compound; space group; method; unit-cell volume (hexagonal axes, 24 atoms) [Å³]
rhombohedral Al2In2PAs3; R3m, #160; B1WC; 585.6